DFT results

Task: estimate the DFT-r2SCAN result for Zn2Pd7Ca3 (space group R-3m, rhombohedral).
Answer: superconducting critical temperature Tc at μ* = 0.10 0.00 K and superconducting critical temperature Tc at μ* = 0.16 0.00 K

Task: estimate the DFT-HSE06 result for Ta2BaK2O7 (space group I4/mmm, tetragonal).
Answer: minimum optical phonon frequency ω_min at the Γ point (imaginary modes negative) 69.84 cm^-1

Task: estimate the OFR2 result for Si-site Ge (Ge_Si) (next to 2 Hf, 2 Mo and 2 Pt) in Pt4MoHfSi6 (space group Pm, monoclinic) (1 out of 12) (remark: doubtful: it includes the strain energy of another functional's geometry).
Answer: substitutional energy 0.4 eV

Q: What does DFT (LDA) give for Pb2Sn4SiC (space group I-4, tetragonal)?
A: The isotropic aggregate VP is 3.779 km/s, the isotropic aggregate VS is 2.150 km/s and the Debye temperature from elastic constants is 239.0 K.

Q: What does DFT-r2SCAN give for Zr8O2N3 (space group C2/m, monoclinic)?
A: The Re(ε) at 633 nm is 1.5 and the imaginary part of the dielectric function at 633 nm is 17.

Q: What does PBEsol+D3(BJ) give for Na4BaAs2 (space group R-3m)?
A: The volume per atom is 25 Å^3/atom.

Task: estimate the rVV10 result for V4IBr7 (space group P3m1, trigonal) (remark: not the ground state).
Answer: bulk modulus B0 26 GPa

Task: estimate the DFT-r2SCAN result for Ta2Mn3Al (space group P63/mmc).
Answer: imaginary dielectric function ε2 (interband only) at 3 eV 19 and imaginary dielectric function ε2 (interband only) at 5 eV 9.3

Q: What does revPBE give for perovskite RbMnF3 (space group Pm-3m)?
A: The formation energy from the elements is -2.5 eV per atom.

Q: What does DFT-r2SCAN give for Sc6RuSb2 (space group P-62m)?
A: The total DOS at the Fermi energy calculated with SOC is 0.79 per eV per atom.

Task: estimate the HISS result for the (010) surface of Mg5Rh6Sn (space group Cmmm) (6.6 Å film).
Answer: computed band-gap energy 0.0 eV

Q: What does DFT-r2SCAN give for FeRb3S3 (space group P2_1/c, monoclinic)?
A: The mean Fe spin moment together with the spin it induces in its surroundings is 4.72 Bohr magnetons.

Q: What does r2SCAN+rVV10 give for amorphous Si0.84Zr0.16OxNy (N/(N+O) = 0.79) (remark: a learned potential made the glass)?
A: The material density is 3.41 g cm⁻³.

Q: What does DFT-r2SCAN give for Sn4Pd6Sr (space group P-6m2, hexagonal)?
A: The electronic density of states at the Fermi level N(EF) is 0.36 per eV per atom.

Task: estimate the Boltzmann equation in r2SCAN+rVV10, with Zn's mass set to 112.4 result for InZnPS (space group R3m, rhombohedral) (temperature: 300, grain: 20, mass of: Zn, mass: 112.4).
Answer: directionally averaged κL at 300 K from the r2SCAN phonon BTE with one element's mass altered 12.29 W/(m K), largest eigenvalue of κ_lat (r2SCAN, phonon BTE, T = 300 K, one element's mass altered) 13.92 W/(m K), lattice thermal conductivity along the least conductive direction at 300 K (BTE, r2SCAN, one element's atomic mass modified) 11.47 W/(m K), κL,max/κL,min at 300 K (r²SCAN, BTE, mass of one element modified) 1.21, κ_lat (avg., isotopically pure, 300 K, r2SCAN-BTE, mass of one element modified) 12.67 W/(m K) and average frequency-normalised phonon broadening at 300 K from Boltzmann transport in r2SCAN with a modified mass for one element 1.25 %

Task: estimate the r2SCAN+rVV10 result for AuCaSr2N (space group P4/mmm, tetragonal).
Answer: wavelength of the reflectance dip 560 nm and reflectivity at the dip 17 %

Q: What does DFT-HSE06 give for monazite-type NdAsO4 (remark: 4f levels left out)?
A: The computed band-gap energy is 6.2 eV.

Task: estimate the DFT-r2SCAN result for Ti5Ga2C3 (space group R-3m).
Answer: plasma energy ħω_p 3.52 eV, root-mean-square Fermi velocity 4.56 ×10⁵ m/s, product of resistivity and mean free path 18.9 ×10⁻¹⁶ Ω m², smallest principal plasma frequency 1.33 eV, maximum plasma energy ħω_p 4.20 eV and best-axis ρλ 13.5 ×10⁻¹⁶ Ω m²

Q: What does r2SCAN+rVV10 give for a tetragonal Nb4O5(201)/cubic Cu(111) stack?
A: The W_sep is 1.94 J m⁻², the shortest interfacial contact distance is 2.01 Å and the contact potential Vc is -1.26 eV.

Q: What does PBEsol+DMFT give for Ni-site Pt (Pt_Ni) in AlNiS2 (space group I-42d, tetragonal) (10% Pt substitution)?
A: The largest screened d-shell local moment in the paramagnetic phase is 0.937 Bohr magnetons and the largest instantaneous d-shell magnetic moment is 1.044 Bohr magnetons.

Task: estimate the r2SCAN+rVV10 result for orthorhombic CaCl2 (space group Pnnm, orthorhombic).
Answer: hole effective mass along [010] 2.4 m₀, hole effective mass along c 4.7 m₀ and a-axis hole effective mass 6.8 m₀

Q: What does DFT-HSE06 give for AgSeO3 (space group P2_1/m, monoclinic) (+4.5% biaxial (001) strain at constant perpendicular cell length) (remark: doubtful: two programs disagree under PBEsol)?
A: The computed band-gap energy is 2.2 eV.

Q: What does DFT-r2SCAN give for monoclinic ZnSiO3 pyroxene (at a temperature of 600 K)?
A: The median free path of the heat carriers is 2.0 nm, the median group velocity vg of the heat carriers is 3.0 km/s and the median phonon scattering time for heat-carrying modes is 0.82 ps.

Q: What does DFT-r2SCAN give for the (116) surface of ScPd7Si2 (space group I4/mmm)?
A: The vacuum work function is 4.7 eV.